First-principles data

Formula, Symmetry, System, Functional, Remark, Result
rhombohedral Rh3Te8, R-3, -, r2SCAN+rVV10, -, R(450 nm) 53 %; R(550 nm) 50 %; R(633 nm) 50 %; R(650 nm) 50 %
Lu2Ti4O11, C2/c, interstitial H, DD-RSH-CAM, further charges may be stable, donor level (+1/0) above Ev 4.63 eV; donor level (+1/0) below Ec 1.38 eV
orthorhombic BaO3Pt, Cmcm, -, DD-RSH-CAM, -, calculated bandgap energy 3.10 eV
orthorhombic GeSiTi, Fdd2, +2% [100] uniaxial strain, r2SCAN, doubtful, E(ε) − E(0) 4.043 meV per atom